Crystal & Symmetry & System & Functional & Remark & Result \\
\hline
A-type yttrium oxide & - & holes & HSE06 + SOC & - & Seebeck coefficient at 600 K (doping 1e+18 per cm³) 675 μV/K; Seebeck coefficient at 600 K (doping 1e+19 per cm³) 478 μV/K; Seebeck coefficient at 600 K (doping 1e+20 per cm³) 294 μV/K; Seebeck coefficient at 600 K (doping 1e+21 per cm³) 165 μV/K \\
Mg3HfPt4 & Pmma & - & r²SCAN & metallic, and in good metals electrons carry most of the heat & bulk over shear modulus 2.41; longitudinal sound speed 4.24 km/s; transverse sound speed 2.19 km/s; mean sound speed 2.45 km/s; Debye temperature 288 K; minimum lattice thermal conductivity 0.75 W/(m K) \\